- XeN2O4F2 (space group P-1, No. 2): rVV10 conventional cell volume (9 atoms) 141.1 Å³
- Al2PAs (space group R3m, No. 160): MS2 cell volume V (hexagonal axes, 12 atoms) 259.4 Å³
- AlScO3 (space group P6_3/mmc, No. 194): r2SCAN cell volume 103.5 Å³, number of atoms in the cell 10, volume per atom 10.35 Å³
- V7As4 (space group C2/m, No. 12): r2SCAN unit cell volume (44 atoms) 632.7 Å³, volume per atom 14.38 Å³
- NiLi2Ge (space group F-43m, No. 216): r2SCAN cell volume (Z = 4) 193.0 Å³, volume per atom 12.06 Å³
- Ca7Sr5 (space group Pmm2, No. 25): r2SCAN volume of the unit cell (12 atoms) 582.5 Å³, volume per atom 48.54 Å³
- Rh4PtGa5 (space group P4/mmm): PBEsol cell volume V (Z = 1) 136.9 Å³, volume per atom 13.69 Å³
- Sr (space group Im-3m): r2SCAN unit cell volume 111.3 Å³, number of atoms in the cell 2, volume per atom 55.65 Å³
- CoLi4N2 (space group Immm, No. 71): PBEsol unit cell volume (Z = 2) 164.7 Å³
- NbAsP (space group P-1, No. 2): PET-MAD-S 1.6 (machine-learned potential) volume of the unit cell (6 atoms) 103.6 Å³
- rock-salt YTe (space group Fm-3m): LAK conventional cell volume 244.0 Å³, number of formula units Z 4
- MgMo (space group Pm-3m, No. 221): MACE-MPA-0 (machine-learned potential) unit-cell volume 34.73 Å³, number of formula units Z 1, volume per atom 17.37 Å³
- AlGaSc2Te6 (space group P2_1/m, No. 11): r2SCAN cell volume (20 atoms) 655.2 Å³
- Ga (space group Fm-3m, No. 225): PET-OMat-S (machine-learned potential) unit-cell volume (4 atoms) 75.47 Å³, volume per atom 18.87 Å³
- NiY2As2 (space group P6_3/mmc, No. 194): r2SCAN conventional cell volume (Z = 2) 206.3 Å³
- VLaO3 (space group Pnma, No. 62): r2SCAN+U volume of the unit cell (Z = 4) 243.4 Å³